Calculated properties

We ran r2SCAN on Mg4LaAl3 (#123) and found that its unit cell volume is 192.9 Å³ and its number of formula units Z is 1. We ran r2SCAN on CsGaO2 (#227) and found that its volume of the unit cell (Z = 8) is 599.9 Å³.